{"compound": "manganese cobalt iridium silicide MnCoIrSi", "space_group": "I-4m2", "method": "DFT-r2SCAN", "net magnetic moment [μB/formula unit]": 0.00}